Compound, Space group, Case, Functional, Remark, Result
ordered CuInSe1.75S0.25, "Imm2, no. 44", -, DFT (PBEsol), -, formation energy -0.4 eV per atom
InNi8Zn2, "C2/m, no. 12", -, DFT (r2SCAN), -, nearest neighbours (Ni–Ni) 2.39 Å; nearest neighbours (Ni–Zn) 2.47 Å; nearest neighbours (Ni–In) 2.57 Å
ordered Ga0.5Al0.5N, "Pmc2_1, no. 26", self-trapped electron, DFT (r2SCAN), no self-trapped carrier was found, trapping energy 0.00 eV
wurtsalt N2ZnZr, -, -, DFT (r2SCAN), -, highest mode slope 4.9 cm-1/GPa; highest mode Gruneisen parameter 1.37; least Gruneisen parameter of modes from 50 cm-1 1.34; bulk modulus 193 GPa